According to PBEsol+DMFT, B2 RuGa (biaxially strained by -1.5% in the (001) plane) has a largest lasting magnetic moment of any d shell in the paramagnetic regime of 0.160 μB, an instantaneous d-shell moment (maximum over sites) of 1.463 μB and a mass enhancement m*/m of 1.229.